DFT results

We ran r2SCAN+rVV10 on CeGaBr (space group P-3m1) and found that its unit-cell volume is 170.3 Å³, its number of atoms in the cell is 6 and its volume per atom is 28.39 Å³. We ran r2SCAN+rVV10 on Ag2CdSiS4 (space group Pc) and found that its unit-cell volume (Z = 2) is 351.2 Å³. When Ag4Ge2Te5S (space group Cm) is calculated with DFT (r2SCAN), the unit-cell volume is 711.4 Å³, the number of atoms in the cell is 24 and the volume per atom is 29.64 Å³. We ran rev-vdW-DF2 on blue bronze K3Mo10O30 and found that its unit-cell volume is 1220 Å³ and its number of atoms in the cell is 86.